CoNi4Ag3 in P4mm, #99; PBEsol; D(E) averaged from about 0.2 eV below to about 0.2 eV above EF: 1.074 states/eV per atom; spin polarization near the Fermi level: -67.21 %; maximum atom-resolved spin moment: 1.780 μB
LiNa2AgO2 in I4/mmm, #139; PBEsol (remark: without LO-TO splitting); highest-frequency Γ mode without LO–TO splitting: 768 cm^-1
GaF3 in Cmcm, #63; r2SCAN; cv at 298 K: 0.637 kJ/(kg K)
wurtsalt ZnZrN2; evGW0 from r²SCAN; minimum direct band gap (evGW0): 3.97 eV
C10H8F3NO3S in P21; r²SCAN+rVV10 shifted to the HSE06 gap; lowest photon energy with direct absorption coefficient α_dir ≥ 1 μm⁻¹: 5.40 eV; calculated energy difference ΔE (absorption onset minus band gap): 0.07 eV; lowest photon energy with direct absorption coefficient α_dir ≥ 10 μm⁻¹: 5.41 eV; coefficient of direct absorption for 589 nm light: 0.00 per μm; photovoltaic efficiency limit of a 0.5 μm film from direct optical transitions: 0.0 %
Ba3InRhO6 in R-3c, #167; r2SCAN; average second-order on-site IFC of Ba atoms: 110 N/m; average second-order on-site IFC of In atoms: 227 N/m; average second-order on-site IFC of Rh atoms: 479 N/m; average second-order on-site IFC of O atoms: 142 N/m
La3Se2S in Immm; r²SCAN+rVV10; bare Drude plasma energy: 5.10 eV; lowest unscreened intraband plasma energy over electric-field directions: 4.49 eV; lowest plasmon energy ħω_pl: 11.60 eV; plasmonic quality factor −ε1/ε2 at 633 nm: 0.88; solar absorptance αs (opaque): 41 %; luminous transmittance of a 10 nm thick film: 73 %
V2Ru3Si2 in R3m, #160; r2SCAN; threshold photon energy ħω_ib for interband absorption: 0.64 eV; solar absorptance αs (opaque): 43 %; luminous transmittance of a 10 nm thick film: 10 %; hyperbolic bandwidth: 0.00 eV; absorptive part ε2 of the interband dielectric function averaged from 800 to 2500 nm: 11